Simulation summary

FeRh$_{2}$Zn in Fm$\bar{3}$m / DFT (PBEsol) / phonon-limited resistivity along the most conductive direction at 300 K: 7.79 μΩ cm / average transport spin polarization P (phonon scattering only): 48 % / unsigned mean current spin polarisation with phonon scattering alone: 48 % / maximum spin polarization of the phonon-limited current over all directions: 48 %